Calculations on Ni3Cu (P4/mmm) with r2SCAN+rVV10 yield a unit-cell volume of 42.38 Å³ and a number of formula units Z of 1.
With r2SCANh, we obtain for Hf3Ge2 (P4/mbm) a unit-cell volume (10 atoms) of 187.3 Å³.
With r2SCAN+rVV10, we obtain for tetragonal MnLaAsTe (I-4m2, tetragonal) a unit-cell volume of 436.6 Å³ and a number of formula units Z of 4.
Calculations on monoclinic Au4Pd3Ti2 (C2/m, monoclinic) with HSE12 yield a unit-cell volume (18 atoms) of 285.5 Å³.